First-principles data

| Compound | Space group | Method | Result |
|---|---|---|---|
| HfZrSnS6 | No. 8 | rVV10 | cell volume V (Z = 2) 421.0 Å³ |
| SrSn2Te3 | No. 71 | DFT (LDA) | cell volume V 383.8 Å³; number of atoms in the cell 12 |
| Cd3SeTe2 | Imm2 | DFT-r2SCAN | cell volume V (12 atoms) 396.2 Å³; volume per atom 33.02 Å³ |
| Co6ZnCd2Si3 | Cmmm | HSE12 | cell volume V (Z = 2) 282.2 Å³ |
| LiAg2VO4 | No. 31 | DFT-r2SCAN | cell volume V (Z = 2) 211.0 Å³ |
| Y2AsPO8 | I-42d | MACE-MPA-0 (machine-learned potential) | cell volume V 1277 Å³; number of formula units Z 4; volume per atom 26.61 Å³ |
| Cd4SSe2Te | No. 160 | Stillinger-Weber (force field) | cell volume V (hexagonal axes) 681.2 Å³; number of formula units Z 3; volume per atom 28.38 Å³ |
| Mn2MoO4 | No. 15 | r2SCAN+U | cell volume V 341.9 Å³; number of atoms in the cell 28; volume per atom 12.21 Å³ |
| LiIrBi2O6 | No. 146 | PET-OMat-S (machine-learned potential) | cell volume V (hexagonal axes) 396.5 Å³; number of atoms in the cell 30 |
| Rh3Cu4 | I4/mmm | r2SCAN+SOC | cell volume V 175.7 Å³; number of formula units Z 2 |
| Se | No. 221 | DFT-HSE06 | cell volume V 21.78 Å³; number of atoms in the cell 1 |
| ZrTe4Se | No. 63 | r2SCAN+D4 | cell volume V 791.5 Å³; number of formula units Z 4 |
| Ca2CdAuZn4 | No. 6 | DFT-PBEsol | cell volume V 156.4 Å³; number of atoms in the cell 8; volume per atom 19.55 Å³ |
| LaInMo2O8 | P-3m1 | r2SCAN+U | cell volume V (Z = 1) 246.1 Å³ |
| Ta4Nb7Mo | No. 139 | DFT-PBEsol | cell volume V (24 atoms) 416.1 Å³ |
| TiVSn2O8 | No. 71 | mBEEF | cell volume V 268.4 Å³; number of atoms in the cell 24 |
| NbAl | No. 194 | DFT-r2SCAN | cell volume V (4 atoms) 69.04 Å³; volume per atom 17.26 Å³ |
| HfAs2S2 | No. 166 | r2SCAN+rVV10 | cell volume V (hexagonal axes) 360.2 Å³; number of formula units Z 3; volume per atom 24.01 Å³ |
| SnGeC14 | No. 115 | RPBE+D3 | cell volume V 123.3 Å³; number of formula units Z 1 |
| InAl5P6 | No. 21 | DFT-HSE06 | cell volume V 510.6 Å³; number of atoms in the cell 24; volume per atom 21.28 Å³ |
| Sc2HfO | P63/mmc | DFT-r2SCAN | cell volume V (Z = 2) 137.4 Å³; volume per atom 17.17 Å³ |
| AlTaVO6 | P42nm | r2SCAN+U | cell volume V 182.0 Å³; number of atoms in the cell 18 |
| zinc-blende BeS | - | DFT-HSE06 | cell volume V (Z = 4) 114.2 Å³; volume per atom 14.27 Å³ |
| RhCd2 | P4/mmm | DFT (LDA) | cell volume V 59.36 Å³; number of formula units Z 1; volume per atom 19.79 Å³ |
| KTaW3O12 | No. 148 | DFT-HSE06 | cell volume V (hexagonal axes, 102 atoms) 1644 Å³ |
| CaCrOF4 | No. 43 | PBE+U | cell volume V (112 atoms) 1660 Å³ |
| MnS2 | No. 205 | DFT-HSE06 | cell volume V 170.5 Å³; number of formula units Z 4; volume per atom 14.21 Å³ |
| Ti4CoAg | No. 123 | DFT-PBEsol | cell volume V (6 atoms) 91.35 Å³ |
| CdZn2In2O6 | No. 160 | MACE-MPA-0+D3(BJ) (machine-learned potential) | cell volume V (hexagonal axes, 33 atoms) 454.8 Å³; volume per atom 13.78 Å³ |
| Ba2YNbO6 | Fm-3m | DFT-PBEsol | cell volume V 594.0 Å³; number of atoms in the cell 40 |
| LaCmAu2 | Pmn21 | DFT-r2SCAN | cell volume V 210.7 Å³; number of atoms in the cell 8 |
| CSi2 | No. 12 | PET-OMat-S (machine-learned potential) | cell volume V (Z = 4) 161.1 Å³ |